Calculated properties

Within r2SCAN, AlRh6Mg5 (Immm) is found to have a density of states at the Fermi energy of 0.41 per eV per atom. Within r2SCAN, CuSrH3 (Cmc21) (pressurized to 2.5 GPa) is found to have a lowest optical phonon frequency at Γ (imaginary shown as negative) of 105.0 1/cm, an average high-frequency dielectric constant of 5.744 and a polarization-averaged long-wavelength refractive index of 2.397. Within r2SCAN, Sn2HfC3 (P3m1) is found to have a formation energy of 0.32 eV per atom. Ni3Zn2O8 (C2/m) was studied in r2SCAN+U, where its distance between the nearest nickel and oxygen atoms equals 1.83 Å and its distance between the nearest zinc and oxygen atoms equals 1.93 Å. Within HSE06, Zr8Na15O24F (Cm) is found to have a formation energy of -2.59 eV per atom. Within r2SCAN with HSE06 band edges, interstitial Rh in ZnRh2O4 (Fd-3m) (remark: further charges may be stable) is found to have an unpaired-electron count n_unp at a net charge of +3 of 0.00, an unpaired-electron count n_unp at a net charge of +2 of 1 and an unpaired-electron count n_unp at a net charge of 0 of 1. Within r2SCAN+U, W2AlMnO8 (P-1) is found to have a modulus of the aluminum nuclear quadrupole coupling e²Qq/h of 7.30 MHz and a highest zero-field quadrupole resonance frequency of the Al nuclei of 2.00 MHz. Within r2SCAN, Sn3Rh9Ho3Si2 (P-62m) is found to have a Ho 5d orbital occupancy per atom of 2.0, a centroid of the occupied Ho 5d PDOS (EF = 0) of -3.10 eV, a Rh 4d orbital occupancy per atom of 8.4, a centroid of the occupied Rh 4d PDOS (EF = 0) of -2.88 eV, a Sn 5s orbital occupancy per atom of 1.3 and a centroid of the occupied Sn 5s PDOS (EF = 0) of -8.61 eV.